First-principles data

Calculations on Zn₂Sn₂AsBi₃ in C2 with r²SCAN+D3(BJ)+SOC yield a conventional cell volume of 507.0 Å³ and a number of formula units Z of 2.
Calculations on CrReAl in I4mm with r2SCAN yield a conventional cell volume of 79.80 Å³, a number of formula units Z of 2 and a volume per atom of 13.30 Å³.
With r²SCANh, we obtain for CaHfN₂ in R3̄m a conventional cell volume (hexagonal axes) of 155.0 Å³, a number of formula units Z of 3 and a volume per atom of 12.91 Å³.
With PBEsol, we obtain for ε-Au₃In a conventional cell volume of 142.6 Å³ and a number of atoms in the cell of 8.